Calculated properties

formula	symmetry	system	theory	remark	result
ZnAs2	P43212	germanium substitutional on arsenic, Wyckoff 8b, (x, y, z) = (0.17, 0.69, 0.45)	r2SCAN with HSE06 band edges	further charges may be stable	ZPL (e⁻ capture at q = 0) 1.24 eV; Franck-Condon shift d_FC for capture of an electron by a center of charge 0 0.13 eV; average vibrational quantum for electron capture by a centre of charge 0 24 meV; lower bound on the Huang–Rhys factor S for electron capture in charge state 0 5.3; classical electron capture barrier for charge state 0 2.41 eV; luminescence band maximum for radiative capture of an electron by the defect with charge 0 1.11 eV
MgO	Fm-3m	Li on Mg's site	DD-RSH-CAM	further charges may be stable	ZPL (e⁻ capture at q = 0) 6.66 eV; Franck-Condon shift d_FC for capture of an electron by a center of charge 0 1.50 eV; average vibrational quantum for electron capture by a centre of charge 0 67 meV; lower bound on the Huang–Rhys factor S for electron capture in charge state 0 22.2; classical electron capture barrier for charge state 0 4.46 eV; luminescence band maximum for radiative capture of an electron by the defect with charge 0 5.17 eV
molybdenite (MoS2)	P63/mmc	sulfur-on-molybdenum antisite	HSE06	-	ZPL energy for hole capture by the -1 charge state 0.80 eV; E_rel (h⁺ capture at q = -1) 0.04 eV; free-to-bound emission peak (radiative hole capture, initial q = -1) 0.75 eV; emission bandwidth at 300 K for hole capture by a center of charge -1 0.11 eV
4H-SiC	P63mc	Mo on C's site, site 2b at 1/3 2/3 0.44	r2SCAN with HSE06 band edges	further charges may be stable	ZPL energy for hole capture by the 0 charge state 1.81 eV; E_rel (h⁺ capture at q = 0) 0.26 eV; mean phonon energy E_ph for capture of a hole by the 0 charge state 79 meV; lower-bound Huang-Rhys factor for capture of a hole by the defect with charge 0 3.3; classical barrier ΔE_b for non-radiative hole capture in the 0 charge state 2.32 eV; free-to-bound emission peak (radiative hole capture, initial q = 0) 1.55 eV
Ba3Sr3Sb2N2	P63/mmc	nitrogen vacancy	r2SCAN+rVV10 with HSE06 band edges	further charges may be stable	ZPL energy for hole capture by the +1 charge state 1.08 eV; E_rel (h⁺ capture at q = +1) 0.21 eV; mean phonon energy E_ph for capture of a hole by the +1 charge state 27 meV; lower-bound Huang-Rhys factor for capture of a hole by the defect with charge +1 7.7; classical barrier ΔE_b for non-radiative hole capture in the +1 charge state 0.90 eV; free-to-bound emission peak (radiative hole capture, initial q = +1) 0.87 eV
Mg2SiO4	Fd-3m	Al on Mg's site	r2SCAN with HSE06 band edges	further charges may be stable	ZPL energy for hole capture by the 0 charge state 6.48 eV; E_rel (h⁺ capture at q = 0) 2.80 eV; mean phonon energy E_ph for capture of a hole by the 0 charge state 62 meV; lower-bound Huang-Rhys factor for capture of a hole by the defect with charge 0 44.9; classical barrier ΔE_b for non-radiative hole capture in the 0 charge state 1.21 eV; free-to-bound emission peak (radiative hole capture, initial q = 0) 3.68 eV
TiSi2O6	C2/c	fluorine substitutional on oxygen, crystallographic site 8f, atomic coordinates (0.14, 0.24, 0.22)	r2SCAN with HSE06 band edges	further charges may be stable	ZPL energy for hole capture by the 0 charge state 3.97 eV; E_rel (h⁺ capture at q = 0) 0.89 eV; mean phonon energy E_ph for capture of a hole by the 0 charge state 91 meV; lower-bound Huang-Rhys factor for capture of a hole by the defect with charge 0 9.7; classical barrier ΔE_b for non-radiative hole capture in the 0 charge state 2.67 eV; free-to-bound emission peak (radiative hole capture, initial q = 0) 3.08 eV
Al2Mo3O12	Pbcn	molybdenum-on-aluminum antisite	r2SCAN with HSE06 band edges	-	ZPL energy for hole capture by the 0 charge state 2.92 eV; E_rel (h⁺ capture at q = 0) 0.53 eV; mean phonon energy E_ph for capture of a hole by the 0 charge state 103 meV; lower-bound Huang-Rhys factor for capture of a hole by the defect with charge 0 5.2; free-to-bound emission peak (radiative hole capture, initial q = 0) 2.39 eV
Dy3AgGeS7	P63	antimony substitutional on germanium	r2SCAN with HSE06 band edges	-	ZPL energy for hole capture by the 0 charge state 1.67 eV; E_rel (h⁺ capture at q = 0) 0.50 eV; mean phonon energy E_ph for capture of a hole by the 0 charge state 30 meV; lower-bound Huang-Rhys factor for capture of a hole by the defect with charge 0 16.7; classical barrier ΔE_b for non-radiative hole capture in the 0 charge state 0.67 eV; free-to-bound emission peak (radiative hole capture, initial q = 0) 1.16 eV
Mg2Al2S5	P-3m1	aluminum vacancy	r2SCAN+rVV10 with HSE06 band edges	further charges may be stable	ZPL energy for hole capture by the -2 charge state 1.49 eV; classical barrier ΔE_b for non-radiative hole capture in the -2 charge state 0.04 eV
CaGeO3	I41/a	chromium substitutional on germanium, Wyckoff site 4a, x = 0, y = 0.25, z = 0.12	r2SCAN with HSE06 band edges	further charges may be stable	ZPL (e⁻ capture at q = +2) 2.76 eV; Franck-Condon shift d_FC for capture of an electron by a center of charge +2 1.03 eV; average vibrational quantum for electron capture by a centre of charge +2 88 meV; lower bound on the Huang–Rhys factor S for electron capture in charge state +2 11.7; classical electron capture barrier for charge state +2 0.73 eV; luminescence band maximum for radiative capture of an electron by the defect with charge +2 1.73 eV
double perovskite Ba2TmNbO6	-	thulium-on-barium antisite	r2SCAN with HSE06 band edges	further charges may be stable	ZPL energy for hole capture by the 0 charge state 3.91 eV; E_rel (h⁺ capture at q = 0) 0.89 eV; mean phonon energy E_ph for capture of a hole by the 0 charge state 76 meV; classical barrier ΔE_b for non-radiative hole capture in the 0 charge state 2.56 eV; free-to-bound emission peak (radiative hole capture, initial q = 0) 3.02 eV; emission bandwidth at 300 K for hole capture by a center of charge 0 0.65 eV